Simulation summary

1. ZnP4 (space group P21/c): r²SCAN total magnetic moment 0.00 μB per formula unit
2. GeB31N32 (space group Imm2): r2SCAN+rVV10 total magnetic moment 0.00 μB per formula unit
3. Nb5NiAuGa (space group Fmmm): r²SCAN total magnetic moment 0.00 μB per formula unit
4. Ti2Ta2AlC3 (space group R-3m): r²SCAN total magnetic moment 0.00 μB per formula unit
5. YHgTlPb (space group P42/mmc): r²SCAN total magnetic moment 0.00 μB per formula unit
6. Ca2Au (space group I4/mmm): PBEsol total magnetic moment 0.00 μB per formula unit
7. Sc2MnCu3 (space group P63/mmc): r²SCAN total magnetic moment 0.00 μB per formula unit
8. BeCuF4 (space group P21/c): r²SCAN (remark: other calculations of this phase find no net moment) total magnetic moment 1.00 μB per formula unit
9. ZrPdGe (space group Pnma): r²SCAN total magnetic moment 0.00 μB per formula unit
10. InAl2Sb3 (space group Imm2): r2SCAN+rVV10 total magnetic moment 0.00 μB per formula unit
11. K3LaIrO6 (space group R-3c): PBEsol total magnetic moment 0.00 μB per formula unit
12. CoAg2Cu3 (space group P-3m1): WC (remark: another spin order may be lower) total magnetic moment 1.59 μB per formula unit
13. KCaPdSb (space group Pnma): r²SCAN total magnetic moment 0.00 μB per formula unit
14. rock-salt CrN (space group Fm-3m): r²SCAN (remark: not the ground state) total magnetic moment 2.94 μB per formula unit
15. InPS (space group P213): r²SCAN total magnetic moment 0.00 μB per formula unit
16. Hf3Cr2N5 (space group I4/mmm): HSE06 (remark: another spin order may be lower) total magnetic moment 6.45 μB per formula unit
17. Y2GaRhW2O12 (space group P21): r²SCAN total magnetic moment 0.00 μB per formula unit
18. MnCo2Pt9 (space group P4/mmm): HSE03 total magnetic moment 11.34 μB per formula unit
19. CoHf3O4F6 (space group Fm-3m): PBE+U total magnetic moment 0.00 μB per formula unit
20. stannite-type Cu2CoSnS4: WC (remark: not the ground state) total magnetic moment 2.5 μB per formula unit
21. Nd2Zn2In3 (space group Cmcm): r²SCAN (remark: 4f moments left out) total magnetic moment 0.00 μB per formula unit
22. CaPd2O2(SeO4) (space group P21/m): r²SCAN total magnetic moment 0.00 μB per formula unit
23. ThPaAl4 (space group F-43m): r²SCAN total magnetic moment 0.00 μB per formula unit
24. Y2NiSiO6 (space group P21/c): r2SCAN+U (remark: the magnetic order is undecided) total magnetic moment 0.00 μB per formula unit